First-principles data

Crystal, Space group, Method, Result
orthorhombic black phosphorus, -, r2SCAN+rVV10, shortest P–P distance 2.21 Å
SrAlSb, No. 62, r2SCAN+rVV10, shortest Al–Al distance 2.73 Å; shortest Al–Sb distance 2.76 Å; shortest Sr–Sb distance 3.26 Å
TlBiCdTe₃, No. 11, r2SCAN+rVV10, shortest Cd–Te distance 2.82 Å; shortest Bi–Te distance 2.98 Å; shortest Tl–Te distance 3.38 Å
Ta₃Fe₂, No. 123, r²SCAN, shortest Ta–Fe distance 2.65 Å; shortest Ta–Ta distance 2.87 Å
Co(NH₃)₂Cl₂, No. 12, r2SCAN+U+rVV10, shortest N–H distance 1.02 Å; shortest Co–N distance 2.08 Å; shortest H–Cl distance 2.49 Å
Ag₆AuBi, No. 123, r²SCAN, shortest Ag–Ag distance 2.88 Å; shortest Ag–Au distance 2.88 Å; shortest Ag–Bi distance 3.01 Å
K3La2SmS6, C2/m, r2SCAN+rVV10, shortest Sm–S distance 2.83 Å; shortest La–S distance 2.90 Å; shortest K–S distance 3.20 Å
La2Au4ZnBi, P-3m1, r²SCAN, shortest Au–Zn distance 2.84 Å; shortest Au–Au distance 2.96 Å; shortest La–Au distance 3.01 Å; shortest Au–Bi distance 3.02 Å
Rb₃CePa₂O₉, No. 164, r²SCAN, shortest Pa–O distance 2.14 Å; shortest Ce–O distance 2.25 Å; shortest Rb–O distance 3.09 Å
TiAu₄Zn₅, No. 123, r²SCAN, shortest Au–Zn distance 2.71 Å; shortest Ti–Zn distance 2.78 Å
Cs2CuBr4, Pnma, r2SCAN+rVV10, shortest Cu–Br distance 2.36 Å; shortest Cs–Br distance 3.58 Å
KLiThTe3, P21/m, r2SCAN+rVV10, shortest Li–Te distance 2.77 Å; shortest Th–Te distance 3.04 Å; shortest K–Te distance 3.59 Å
Sc₂ZrInN, No. 123, r²SCAN, shortest Sc–N distance 2.23 Å; shortest Zr–N distance 2.25 Å; shortest Zr–In distance 3.15 Å
CaTiPt, P4/nmm, r²SCAN, shortest Ti–Pt distance 2.55 Å; shortest Ca–Pt distance 3.18 Å
Ge₂TeI₂, No. 166, r2SCAN+rVV10, shortest Ge–Te distance 2.97 Å; shortest Ge–I distance 3.01 Å
WMn₂, No. 194, r²SCAN, shortest Mn–Mn distance 2.32 Å; shortest W–W distance 2.79 Å
BaPdAsO6, P312, r²SCAN, shortest As–O distance 1.84 Å; shortest Pd–O distance 1.97 Å; shortest Ba–O distance 2.68 Å
CrZnAl₂, No. 119, r²SCAN, shortest Cr–Al distance 2.68 Å; shortest Zn–Al distance 2.68 Å
Zr₁₂ZnAl₃, No. 123, r²SCAN, shortest Zr–Al distance 3.08 Å; shortest Zr–Zn distance 3.08 Å; shortest Zr–Zr distance 3.08 Å
InGaTe₃, No. 14, r2SCAN+rVV10, shortest Ga–Te distance 2.60 Å; shortest In–Te distance 2.83 Å
ZrVTe₄, No. 10, r2SCAN+rVV10, shortest V–Te distance 2.75 Å; shortest Zr–Te distance 2.87 Å
Ba₄GaIr₂O₁₀, No. 36, r²SCAN, shortest Ga–O distance 1.83 Å; shortest Ir–O distance 1.95 Å; shortest Ba–O distance 2.55 Å
TaVTe₄, No. 10, r2SCAN+rVV10, shortest V–Te distance 2.74 Å; shortest Ta–Te distance 2.78 Å
CoInSn₄, No. 15, r²SCAN, shortest Co–Sn distance 2.65 Å; shortest In–In distance 3.07 Å
Mg2Sn5, P4/mbm, r²SCAN, shortest Mg–Sn distance 3.08 Å
Tl₃CrBr₆, No. 14, r2SCAN+U+rVV10, shortest Cr–Br distance 2.52 Å; shortest Tl–Br distance 3.18 Å
ScCu5, P6/mmm, r²SCAN, shortest Cu–Cu distance 2.42 Å; shortest Sc–Cu distance 2.80 Å
Sr2Pd3Cu, R-3m, r²SCAN, shortest Pd–Cu distance 2.69 Å; shortest Sr–Pd distance 3.12 Å
Na₄Ca₂SiP₄, No. 9, r²SCAN, shortest Si–P distance 2.25 Å; shortest Na–P distance 2.81 Å; shortest Ca–P distance 2.89 Å
Li₃Sn₂Cl₇, No. 36, r²SCAN, shortest Li–Cl distance 2.29 Å; shortest Sn–Cl distance 2.64 Å
Ac₂ZnRhO₆, No. 14, r²SCAN, shortest Rh–O distance 1.98 Å; shortest Zn–O distance 2.07 Å; shortest Ac–O distance 2.51 Å
Tl₂NpF₆, No. 63, r2SCAN+U, shortest Np–F distance 2.22 Å; shortest Tl–F distance 2.85 Å